Computed values

r²SCAN+D4 gives CdLi₄N₂ (No. 12) (+2.4% biaxial strain in the (0001) plane) an optical absorption threshold at 10 per micron of 2.282 eV, an optical reflectivity at a wavelength of 589 nm of 27.64 %, a refractive index at a wavelength of 589 nm of 3.201, a refractive index at a wavelength of 193 nm of 1.435 and an optical constant k at λ = 193 nm of 1.111.
r²SCAN with HSE06 band edges predicts that antisite hafnium on the calcium sublattice in orthorhombic perovskite CaHfS₃ (in the growth that favours it most) has a formation energy in the +2 charge state with the Fermi level at the valence band maximum of -3.03 eV, a formation energy in the +1 charge state with the Fermi level at the valence band maximum of -0.82 eV, a formation energy in the 0 charge state with the Fermi level at the valence band maximum of 1.48 eV, a formation energy in the -1 charge state with the Fermi level at the valence band maximum of 4.11 eV and a formation energy in the -2 charge state with the Fermi level at the valence band maximum of 6.89 eV.
r²SCAN gives PdRhZn₆ (No. 123) a closest Rh–Zn contact distance of 2.67 angstrom, a shortest Zn–Zn bond length of 2.67 angstrom and a closest Pd–Zn contact distance of 2.68 angstrom.
r²SCAN predicts that Al₁₆Hf₆Pt₇ (No. 225) has an asymmetry parameter of the electric field gradient at Hf of 0.00.